DFT results

## Y4Zr3O12 (space group P-1), Co on Zr's site, site 1a at 0 0 0
r2SCAN with HSE06 band edges results
zero-phonon line (ZPL) for hole capture at q = -2: 3.14 eV
structural relaxation energy after a defect of charge -2 captures a hole: 0.95 eV
mean phonon energy of the q → q + 1 hole-capture transition with q = -2: 62 meV
Huang–Rhys factor (lower bound) for hole capture in the -2 charge state: 15.3
classical NMP hole-capture barrier (initial charge state -2): 1.27 eV
vertical emission energy for radiative hole capture by the -2 state: 2.20 eV

## monoclinic Sc2Ti (space group C2/m)
r2SCAN results
bulk resistivity times mean free path along the axis where the product is largest: 62.3 ×10⁻¹⁶ Ω m²

## cubic Ca3AsN
r2SCAN results
bulk modulus: 66 GPa

## ML MoTe2/MoSi2(110) interface
r2SCAN+rVV10 results
unrelaxed work of separation W_sep: 0.867 J m⁻²
interlayer spacing at the contact: 2.853 Å
work function Φ of the contact: 4.181 eV